Simulation summary

| crystal | symmetry | case | theory | result |
|---|---|---|---|---|
| Ti2MnRh2CuGa2 | P-4m2 | - | r2SCAN | ħω_p,a 3.3 eV; ħω_p,c 2.9 eV |
| cubic magnesium gallium nitride (Mg6Ga2N) | Fm-3m | - | LDA | formation enthalpy -0.39 eV per atom |
| monoclinic C14H14N2Na2O5 | Pc | - | r2SCAN+rVV10 | elastic modulus c46 0.2 GPa |
| cubic beryllium carbide | Fm-3m | (1 1 0) slab, terminated by a half layer of Be2C, with Be2C beneath | r2SCAN | specific surface energy 2.13 J m-2 |
| monoclinic ordered Mg0.25Zn0.75O | Cm | fluorine incorporated on the oxygen sublattice (F_O), on the 2a site, fractional coordinates 0.56, 0, 0.22 | r2SCAN with HSE06 band edges | ε(+/0) − Ev 3.02 eV; Ec − ε(+/0) 0.05 eV |
| rhombohedral strontium tin arsenide (SrSn2As2) | R-3m | - | HSE06 with spin–orbit coupling | Seebeck tensor component Saa at 300 K without doping -165 uV/K; Seebeck tensor component Saa at 600 K without doping -132 uV/K; Seebeck tensor component Saa at 900 K without doping -104 uV/K; thermoelectric power of the undoped crystal parallel to the c axis at 300 K 73 uV/K; thermoelectric power of the undoped crystal parallel to the c axis at 600 K 30 uV/K; thermoelectric power of the undoped crystal parallel to the c axis at 900 K 23 uV/K |
| triclinic calcium dihydrogen arsenate | P-1 | (1 -1 0) slab, H-terminated, with O beneath, from the bulk band edges | HSE06 | conduction band minimum below the vacuum level 2.53 eV |
| P63/mmc Os(0001) on Fm-3m CdO(100), fit 2 | - | - | r2SCAN+rVV10 | shortest distance across the interface 2.21 Å; interfacial dipole 1.68 eV |
| tetragonal Ta-Cr-Ru compound Ta2CrRu | P4/mmm | - | HSE06 | lowest ω_opt(Γ) (< 0 if imaginary) 103.2 1/cm |
| tetragonal thorium nitride bromide | P4/nmm | evaluated at temperature T = 600 K | r2SCAN+rVV10 | frequency at 50% cumulative lattice thermal conductivity 74 1/cm; frequency at 90% cumulative lattice thermal conductivity 450 1/cm |
| Sr3RhZn | Pmmn | - | r2SCAN | Vzz(Rh) 3.65 ×10²¹ V/m²; Rh quadrupolar asymmetry parameter ηQ 0.45; Vzz(Zn) -5.31 ×10²¹ V/m²; Zn quadrupolar asymmetry parameter ηQ 0.38; magnitude of e²qQ/h at the Zn site 15.7 MHz; max. NQR freq. (Zn) 4.58 MHz |
| tetragonal Mg-Hf-Zr compound MgHf2Zr | P4/mmm | - | r2SCAN | Vzz(Mg) -0.97 ×10²¹ V/m²; Mg quadrupolar asymmetry parameter ηQ 0.00; magnitude of e²qQ/h at the Mg site 4.68 MHz; max. NQR freq. (Mg) 1.40 MHz; Vzz(Hf) 7.36 ×10²¹ V/m²; Hf quadrupolar asymmetry parameter ηQ 0.00 |
| orthorhombic Ca5O14Te3 | Cmce | - | r2SCAN | ΔE_hull 0.0 meV atom⁻¹; E_coh 4.86 eV per atom; crystal density 4.71 g/cc; energy of formation including the spin-orbit interaction -2.261 eV per atom |
| monoclinic lead titanium oxide (Pb2Ti3O8) | C2/m | chromium incorporated on the titanium sublattice (Cr_Ti), Wyckoff site 4h, x = 0, y = 0.26, z = 0.5 | r2SCAN+rVV10 with HSE06 band edges | Ec − ε(2+/+) 2.77 eV; ε(+/0) − Ev 0.43 eV; Ec − ε(+/0) 2.38 eV; ε(0/−) − Ev 0.80 eV; Ec − ε(0/−) 2.01 eV |
| orthorhombic Zr-Co-Cu compound ZrCoCu | Cmcm | - | r2SCAN | ε2^inter(0.5 eV) 79; ε2^inter(0.75 eV) 40; ε2^inter(1 eV) 34; ε2^inter(1.25 eV) 32; ε2^inter(1.5 eV) 33; ε2^inter(2 eV) 29 |
| cubic cesium silver rhodium bromide (Cs2AgRhBr6) | Fm-3m | - | r2SCAN+rVV10 | me* (DOS) 0.72 m0; effective density of states in the conduction band at 300 K 1.5e+19 cm⁻³; energy separation between the two lowest conduction bands 1.90 eV; effective mass of holes 3.6 m0; m*_DOS,h 13 m0; valence band effective density of states Nv at 300 K 1.2e+21 cm⁻³ |